formula  space group  system  method  calculated band gap in the photodiode [eV]
La3YO6  R-3  -  HSE06, with r2SCAN's spin-orbit correction  5.38
In2Te2S  Cc  wavelength: 405, thickness: 500, diameter: 20, bias: 1.2, gap: HSE06, bands: semilocal  HSE06, with r2SCAN's spin-orbit correction  1.83